First-principles data

| Formula | Space group | Functional | Result |
|---|---|---|---|
| SrZnSn3 | I4mm | PET-OMAD-S (machine-learned potential) | cell volume 269.3 Å³; number of formula units Z 2; volume per atom 26.93 Å³ |
| MgZrPt4Ga2 | Amm2 | MACE-MPA-0 (machine-learned potential) | cell volume 270.3 Å³; number of formula units Z 2 |
| Hg5Ga2S8 | I-4m2, tetragonal | r2SCAN+rVV10 | cell volume 715.2 Å³; number of formula units Z 2 |
| YZrZnCd | I4/mmm, tetragonal | HSE06 hybrid DFT | cell volume 356.2 Å³; number of formula units Z 4 |
| Mg2Bi2S4IBr | Cm | MS-B86bl | cell volume 517.2 Å³; number of formula units Z 2 |
| NiAs-type MgTe | - | DFT (PBEsol) | cell volume 103.1 Å³; number of formula units Z 2; volume per atom 25.77 Å³ |
| WSTe | Pm, monoclinic | rVV10 | cell volume 135.5 Å³; number of atoms in the cell 6 |
| RbInTe2 | I4/mcm, tetragonal | HSEsol | cell volume (Z = 4) 567.8 Å³ |